First-principles data

Cu2NiCr3Se8 in R-3m | r2SCAN | density of states at the Fermi energy 0.31 per eV per atom
Hf₂SnSSe₅ in Cm, two-dimensional structure, 1 layer | LDA | E_vac − E_VBM 6.00 eV
MgScPt₄Si₂ in Amm2 | HSE06 (remark: doubtful: it includes the strain energy of another functional's geometry) | E_form -1.11 eV/atom
Pd₃In in Pm3̄m | PET-OMAD-S (machine-learned potential) | lowest Γ-point phonon frequency excluding acoustic modes (imaginary reported as negative) 120.5 cm⁻¹
Na₂MgO₂ in Immm | r2SCAN | mean atomic volume 13.9 A^3/atom
Ni₂PtSe₆ in R3̄ | OFR2 | calculated band-gap energy 0.00 eV
FeI₂ in C2/m | r²SCAN+U+rVV10 | compression modulus 21 GPa
Ba₄Cd₄SiGe₃ in I4mm | r2SCAN (remark: without LO-TO splitting) | highest Γ-point phonon frequency 205 cm⁻¹
LaCu₂O₄ in Ima2 | r²SCAN+U | theoretical density 5.92 g/cc
BaLa₂MnSe₅ in I4/mcm | r²SCAN+rVV10 and PBEsol+U | highest polar longitudinal optical phonon frequency 295 cm⁻¹
Cs₂TiSe₃ in Cmcm, -2% biaxial strain in the (010) plane | r2SCAN | mean atomic volume 34.5 A^3/atom
MgMnIn₄S₈ in R3m | r2SCAN | rms atomic displacement of magnesium per Cartesian direction at 298 K 0.107 Å | rms atomic displacement of manganese per Cartesian direction at 298 K 0.121 Å | rms atomic displacement of indium per Cartesian direction at 298 K 0.107 Å | rms atomic displacement of sulfur per Cartesian direction at 298 K 0.101 Å
KSnAs in P6₃mc, electrons in the conduction band | r²SCAN+SOC (remark: The undoped crystal's own electrons and holes change the coefficient by 10 μV/K or more up to 10¹⁸ per cm³ at 900 K, and the second set's often at heavier doping and lower temperature too. Those values hang on the gap, and on giving electrons and holes the same relaxation time. r2SCAN usually makes a gap too narrow. HSE06 gives these bands a gap of 0.87 eV) | maximum S²σ/τ at 300 K for abs(S) ≥ 100 μV/K 15 ×10¹⁰ W/(m K² s)
ScMgSn₄ in I4/mcm | r2SCAN | volume-normalized absorption cross section of a small nanosphere in water (400–700 nm) 13 μm²/μm³ | volume-normalized absorption cross section of a small nanosphere in water (700–1350 nm) 4.1 μm²/μm³
Ba4Pt in P2/m | r²SCAN+rVV10 | elastic constant C46 0.2 GPa
C7H8N4Se in P21 | MACE-MPA-0+D3(BJ) (machine-learned potential) | compression modulus 15 GPa